Calculated properties

Calculations on Mg2Co5B4 (Fmmm) with DFT-r2SCAN yield an average Bader volume of Mg of 5.5 Å^3, an average Bader volume of Co of 12.6 Å^3 and an average Bader volume of B of 9.5 Å^3.

Calculations on Ag2GeSiSe4 (Pmn21) with r²SCAN+rVV10 yield an average Bader volume of Ag of 22.5 Å^3, an average Bader volume of Ge of 22.0 Å^3, an average Bader volume of Si of 9.0 Å^3 and an average Bader volume of Se of 30.1 Å^3.

Calculations on Nb2CoRu5B2 (P4/mbm) with DFT-r2SCAN yield an average Bader volume of Nb of 12.6 Å^3, an average Bader volume of Co of 10.8 Å^3, an average Bader volume of Ru of 15.2 Å^3 and an average Bader volume of B of 7.1 Å^3.

With DFT-r2SCAN, we obtain for NaLiBa2H6 (Fm-3m) an average Bader volume of Na of 8.1 Å^3, an average Bader volume of Li of 3.4 Å^3, an average Bader volume of Ba of 26.9 Å^3 and an average Bader volume of H of 12.3 Å^3.

With DFT-r2SCAN, we obtain for ScZr2GaC (P4/mmm) an average Bader volume of Sc of 11.4 Å^3, an average Bader volume of Zr of 16.3 Å^3, an average Bader volume of Ga of 30.7 Å^3 and an average Bader volume of C of 15.3 Å^3.

With DFT-r2SCAN, we obtain for LaPdF7 (P21/c) an average Bader volume of La of 17.8 Å^3, an average Bader volume of Pd of 10.3 Å^3 and an average Bader volume of F of 15.0 Å^3.

With DFT-r2SCAN, we obtain for Ni3CuGa2 (P4/mmm) an average Bader volume of Ni of 11.7 Å^3, an average Bader volume of Cu of 11.2 Å^3 and an average Bader volume of Ga of 11.5 Å^3.

With r²SCAN+rVV10, we obtain for C20H44Li2N4 (P-1) an average Bader volume of Li of 3.6 Å^3, an average Bader volume of C of 8.1 Å^3, an average Bader volume of N of 13.3 Å^3 and an average Bader volume of H of 6.9 Å^3.